Simulation summary

Compound	Space group	Theory	Result
Y5Nb2O12	C2/m	r2SCAN+rVV10	conventional cell volume (38 atoms) 506.5 Å³
BaPt3ZnSi4	Cmcm	r2SCAN+rVV10	conventional cell volume 637.9 Å³; number of formula units Z 4
Ni3BeZn2	P4/mmm	DFT (r2SCAN)	conventional cell volume (12 atoms) 127.2 Å³; volume per atom 10.60 Å³
layered perovskite Sr2RuO4	I4/mmm	SevenNet-0 (machine-learned potential)	conventional cell volume 197.5 Å³; number of formula units Z 2